formula & space group & system & expt. & functional & remark & result \\
\hline
Mg2NiWO6 & #14 & - & - & r²SCAN+U & - & elastic shear modulus 84.2 GPa; Young's modulus 216 GPa; Poisson coefficient 0.28; density 6.34 g cm⁻³; bulk modulus B 164 GPa; universal anisotropy index A^U 0.11 \\
In2O3 glass & - & Y at the In position & - & DFT-HSE06 & this method missed its lab check; a learned potential made the glass; only 3 of 6 sites gave a value & σ of the vertical level E − EV over sites, q = +1 → 0 0.03 eV \\
MnIn2Br4 & Fddd & - & - & DFT-HSE06 & - & calculated Eg (direct) 3.39 eV \\
film of bcc Li(100) on tetragonal FeNi(001) & - & - & - & r²SCAN+rVV10 & - & work of separation W_sep 2.28 J/m2; minimum atom–atom distance between film and substrate 2.54 Å; interfacial contact potential -1.54 eV \\
NaCa2Br5 & #63 & - & - & r²SCAN+rVV10 shifted to the HSE06 gap & - & refractive index na at 589 nm 1.71; refractive index along the b axis at 589 nm 1.72; refractive index at 589 nm for light polarized along c 1.73 \\
alpha-HC(NH2)2SnI3 & #38 & - & - & DFT-r2SCAN & - & N quadrupolar coupling constant CQ (absolute value) 3.25 MHz; highest pure quadrupole resonance frequency of nitrogen 2.62 MHz \\
Tl(0001) on SrMoO4(001) (scheelite structure) & - & - & - & r²SCAN+rVV10 & this method failed a lab check: a work of adhesion's change between two substrates & work of separation W_sep 0.37 J/m2; work of adhesion (limited to the metal's work of cohesion) 0.37 J/m2; Young's contact angle 102 deg \\
C16H12O2Se9 & #2 & using the C16H12O2S9 cell parameters & - & r²SCAN+D3(BJ) & - & me* 5.53 m₀ \\
PbZr3O4F6 & #225 & electrons in the conduction band & - & r²SCAN+SOC & - & maximum PF/τ at room temperature 14 ×10¹⁰ W/(m K² s); maximum PF/τ at 600 K 21 ×10¹⁰ W/(m K² s); maximum PF/τ at 900 K 21 ×10¹⁰ W/(m K² s) \\
cotunnite (PbCl2) & #62 & hole carriers & - & r²SCAN+SOC & - & maximum PF/τ at room temperature 16 ×10¹⁰ W/(m K² s); maximum PF/τ at 600 K 31 ×10¹⁰ W/(m K² s); maximum PF/τ at 900 K 36 ×10¹⁰ W/(m K² s) \\
Ta4MnNi & I422 & - & - & DFT-r2SCAN & - & Curie temperature 272 K; mean-field transition temperature TMF 326 K; Curie–Weiss θ 326 K; total magnon bandwidth W_mag 169 meV \\
VCrB & #62 & - & - & DFT-r2SCAN & - & small-sphere absorption in water over the 400–700 nm range 9.3 μm²/μm³; small-sphere absorption in water over the 700–1350 nm range 3.8 μm²/μm³ \\
Y(SH)2Cl & #11 & - & - & DFT-HSE06 & - & calculated bandgap 3.26 eV \\
Ba3Al2Sb4 & #12 & - & - & r²SCAN+rVV10 & - & DOS at the Fermi level 0.040 per eV per atom \\
RaPtTeO6 & #149 & - & - & r²SCAN shifted to the HSE06 gap & - & photon energy at which the direct absorption coefficient reaches 1 μm⁻¹ 4.01 eV; calculated excess of the optical onset over the energy gap 0.10 eV; photon energy at which the direct absorption coefficient reaches 10 μm⁻¹ 4.24 eV; direct absorption coefficient at 589 nm 0.00 per μm; ideal solar cell efficiency η (thickness L = 0.5 μm, direct absorption) 0.0 % \\
LiO2 & #61 & - & - & DFT-r2SCAN & - & me* (DOS) 14 m₀; effective density of states for electrons at room temperature 1.4e+21 cm^-3; ΔE to next CB (same spin) 0.00 eV; effective hole mass 2.7 m₀; mh* (DOS) 4.8 m₀; valence-band effective DOS at room temperature 2.7e+20 cm^-3 \\
HoAgSn & P63mc & - & - & r²SCAN+SOC & The undoped crystal's own electrons and holes change the coefficient by 10 μV/K or more up to 10²⁰ per cm³ at 300 K, up to 10²⁰ at 600 K and up to 10²¹ at 900 K, and the second set's often at heavier doping and lower temperature too. Those values, of which some even have their sign reversed, hang on the overlap, and on giving electrons and holes the same relaxation time. r2SCAN can close a real gap. In the DFT code and without spin-orbit coupling, HSE06 gives these bands no gap & intrinsic a-axis conductivity normalised by the relaxation time τ at room temperature 97 ×10¹⁸ per Ω m s; intrinsic a-axis conductivity normalised by the relaxation time τ at 600 K 96 ×10¹⁸ per Ω m s; intrinsic a-axis conductivity normalised by the relaxation time τ at 900 K 96 ×10¹⁸ per Ω m s; relaxation-time-normalized electrical conductivity of the undoped crystal parallel to the c axis at room temperature 37 ×10¹⁸ per Ω m s; relaxation-time-normalized electrical conductivity of the undoped crystal parallel to the c axis at 600 K 38 ×10¹⁸ per Ω m s; relaxation-time-normalized electrical conductivity of the undoped crystal parallel to the c axis at 900 K 40 ×10¹⁸ per Ω m s \\
NiTh5O8 & #164 & - & - & DFT-r2SCAN & - & volume 16.1 Å³ per atom \\
film of rhombohedral Ga2O3(0001) on zinc-blende ZnTe(111)B & - & - & - & r²SCAN+rVV10 & - & work of separation W_sep 1.10 J/m2; minimum atom–atom distance between film and substrate 1.97 Å; interface dipole potential step ΔV -0.0542 eV \\
CaRh3SnSi & #187 & - & - & DFT-r2SCAN & - & DOS at the Fermi level 0.31 per eV per atom \\
V0.25Ti0.75Au4 & #87 & random mixed crystal & - & DFT-r2SCAN & - & average magnitude of the local Ti spin moment (atomic spheres) 0.08 μ_B; average magnitude of the local V spin moment (atomic spheres) 2.34 μ_B \\
2H-WS2 & - & - & band gap = 1.35 eV (indirect) & DD-r²SCANH with spin-orbit coupling & - & calculated bandgap 1.56 eV \\
Hg2PbS3 & #164 & - & - & MACE-MPA-0 (machine-learned potential) & - & volume 23.3 Å³ per atom \\
fcc Al(100)/orthorhombic PbBi2S4(001) interface & - & - & - & r²SCAN+rVV10 with HSE06 band edges & this method failed a lab check: a barrier's change between two metals on one substrate & n-type SBH -0.297 eV; p-type SBH 1.58 eV \\